Calculated properties

We ran r²SCAN on Na2SbO(OH)5 [P-1] and found that its mean Bader basin volume (Na) is 8.7 Å³, its mean Bader basin volume (Sb) is 9.0 Å³, its mean Bader basin volume (O) is 16.1 Å³ and its mean Bader basin volume (H) is 1.6 Å³.